{"compound": "gold (Au)", "method": "r2SCAN, Reuss's bound at 300 K", "incompressibility [GPa]": 139, "measured": "bulk modulus = 173.2 GPa (298 K, isothermal)"}
{"compound": "Mn3Rh", "space_group": "Pm-3m", "system": "+2.25% biaxial strain in the (001) plane", "method": "AM05", "net spin moment [μB/atom]": 0.0}
{"compound": "FeCuAl2", "space_group": "P4/mmm", "method": "r2SCAN meta-GGA", "remark": "The state that began with all its spins parallel has moments of quite other sizes, and lies 88 meV per spin above this order in r2SCAN, which is far less than in the model. So its spins don't follow the model, and none of these values can be relied on", "Néel temperature T_N [K]": 665, "T_MF [K]": 1020, "T_CW [K]": -1190, "spin wave (SW) bandwidth W_SW [meV]": 562, "min. magnon speed [km s⁻¹]": 140}
{"compound": "orthorhombic BiScO4", "space_group": "Cmmm, orthorhombic", "system": "interstitial O, in equilibrium with the host's decomposition products", "method": "r2SCAN with HSE06 band edges", "ΔE_f(q = 0) with the Fermi energy at the VBM [eV]": 1.82, "ΔE_f(q = -1) with the Fermi energy at the VBM [eV]": 4.01}